{"compound": "La4N2S3", "space_group": "C2/c", "method": "PBEsol", "static permittivity": 21.1}
{"compound": "Cs4Sb2O5", "space_group": "Cm", "method": "r²SCAN+rVV10", "mean electron mass [electron masses]": 1.30}
{"compound": "TaN(11-20) [P-6m2]/trigonal ZrS2(0001)", "method": "r²SCAN+rVV10", "shortest distance across [Å]": 2.44, "interface dipole [eV]": -0.73}
{"compound": "Cu2ZnSiTe3S", "space_group": "Cm", "method": "HSE06", "calculated band gap [eV]": 1.11}
{"compound": "Y3Au2In4", "space_group": "C2/m", "method": "r2SCAN", "elastic constant (C46) [GPa]": 0.9}
{"compound": "Hf4ScGaN2", "space_group": "P-6m2", "method": "LAK", "density of states within about 0.2 eV of the Fermi level [states/eV per atom]": 0.453}
{"compound": "Ca7MgZn2", "space_group": "I4/mmm", "method": "r2SCAN", "field gradient Vzz (Mg) [×10²¹ V/m²]": -0.77, "field gradient's asymmetry (Mg)": 0.00, "quadrupole coupling size (Mg) [MHz]": 3.70, "highest NQR line (Mg) [MHz]": 1.11, "field gradient Vzz (Zn) [×10²¹ V/m²]": -0.04}
{"compound": "HfV2O6", "space_group": "Cm", "method": "HSE06", "electronic permittivity": 5.09, "refractive index": 2.26, "birefringence": 0.151, "reflectance below the gap": 0.149, "electronic polarisability [Å³ per formula unit]": 13.9}
{"compound": "CaMgPd2Zn", "space_group": "I-4m2", "method": "PET-MAD-S 1.6 (machine-learned potential)", "lowest optical phonon at the zone centre (negative if imaginary) [cm⁻¹]": 101.6}
{"compound": "Mn3Pd12Te", "space_group": "P4/mmm", "method": "r2SCAN", "field gradient Vzz (Te) [×10²¹ V/m²]": 9.44, "field gradient's asymmetry (Te)": 0.00}
{"compound": "Ca2Ga2O5", "space_group": "Ima2", "method": "r2SCAN", "density [g/cm³]": 4.58, "energy above competing phases [meV/atom]": 9, "cohesive energy [eV/atom]": 5.30}
{"compound": "Ni2Rh5Ir2", "space_group": "P-1", "method": "r2SCAN", "mean Bader charge (Ni) [e]": 0.26, "mean Bader charge (Rh) [e]": -0.02, "mean Bader charge (Ir) [e]": -0.20}
{"compound": "V2Pd5Pt", "space_group": "I4/mmm", "method": "r2SCAN", "remark": "not the ground state", "energy of formation [eV per atom]": -0.32}
{"compound": "vanadium(IV) oxide (20-1) surface", "space_group": "C2/m", "method": "r2SCAN", "work function [eV]": 5.50, "experimental value": "VO2 (P21/c): work function 4.81 eV"}
{"compound": "Nb2CS2", "space_group": "R-3m", "method": "r²SCAN+rVV10", "percent change of axes for 1 percent of volume (a)": 0.09, "percent change of axes for 1 percent of volume (c)": 0.82}
{"compound": "Ag2MnAuCl8", "space_group": "P-1", "method": "r²SCAN+U", "mean Bader charge (Ag) [e]": 0.71, "mean Bader charge (Mn) [e]": 1.58, "mean Bader charge (Au) [e]": 0.85, "mean Bader charge (Cl) [e]": -0.48}